DFT results

Li4TiF7 in Imm2 / r2SCAN+U / conduction-band effective mass along a 24 m₀ / conduction-band effective mass along b 40 m₀
KIO3 (potassium iodate) in R3c / DFT-r2SCAN / stiffness coefficient c11 48.2 GPa / stiffness coefficient c12 27.8 GPa / stiffness coefficient c13 20.0 GPa / stiffness coefficient c33 25.5 GPa / stiffness coefficient c44 17.4 GPa / stiffness coefficient c14 3.1 GPa
CdAu2F12 in C2/c / r2SCAN shifted to the HSE06 gap / E_onset (direct absorption, α = 1/μm) 4.34 eV / calculated absorption threshold measured from the band-gap energy 0.16 eV / E_onset (direct absorption, α = 10/μm) 4.53 eV / direct-transition absorption coefficient α(589 nm) 0.00 per μm / η_max of an ideal 0.5 μm thick solar cell (direct transitions only) 0.0 %
AgAlSiTe4 in I-4, +2.4% uniaxial strain along [001], other dimensions held / LAK (remark: doubtful) / directional harmonic mean hole mass ⟨1/m_h*⟩⁻¹ 1.078 m₀
BaSr4U3O14 in Cmce / DFT-r2SCAN / ΔH_f -3.42 eV atom⁻¹
C14H8N2O2 in P21/c / r2SCAN+rVV10 / bulk elastic modulus 12 GPa
MnAs3O9 in C2221 / DFT-HSE06 / calculated band gap 2.10 eV
Zr2Ir5AlB2 in P4/mbm / DFT-r2SCAN / interband imaginary permittivity ε″ at 0.5 eV 27 / interband imaginary permittivity ε″ at 0.75 eV 28 / interband imaginary permittivity ε″ at 1 eV 16 / interband imaginary permittivity ε″ at 1.25 eV 13 / interband imaginary permittivity ε″ at 1.5 eV 12 / interband imaginary permittivity ε″ at 2 eV 16
bcc molybdenum, diffusion of the Ge_Mo-V_Mo complex / DFT-r2SCAN / three-dimensional migration energy 1.61 eV / highest saddle-point energy for solute jumps 0.40 eV / diffusion activation energy Q 4.25 eV / energy of vacancy formation 3.07 eV / dopant–vacancy binding energy (positive for a bound pair) 0.44 eV
LaCuTeSe in P21/c / derived from AMSET without the carriers' screening of phonons (r2SCAN's bands fitted to HSE06's, with spin-orbit coupling), and from the phonons' Boltzmann equation (r2SCAN+rVV10) / dimensionless figure of merit at 600 K, optimized over hole concentration, with the phonon thermal conductivity scaled from 300 K 0.27
Sr3Pd4In4 in I-43m / DFT-r2SCAN / Pd NQCC (absolute value) 34.2 MHz / highest zero-field quadrupole resonance frequency of the Pd nuclei 10.3 MHz / electric field gradient V_zz at In -15.0 ×10²¹ V/m² / indium electric field gradient (EFG) asymmetry parameter 0.00 / In NQCC (absolute value) 280 MHz / highest zero-field quadrupole resonance frequency of the In nuclei 46.7 MHz
La3Re2O10 in C2/m / DFT-r2SCAN / rms vibrational amplitude of lanthanum along a single axis at T = 298 K 0.080 Å / rms vibrational amplitude of rhenium along a single axis at T = 298 K 0.060 Å / rms vibrational amplitude of oxygen along a single axis at T = 298 K 0.088 Å